Simulation summary

Cr1 V7 (P-4m2, no. 115) was studied in HISS, where its cell volume per atom equals 12.9 Å3/atom.

B3 beryllium telluride was studied in r2SCAN+rVV10, at 300 K with vibrations, where its r2SCAN volume at 300 K including vibrational effects equals 22.66 Å3/atom.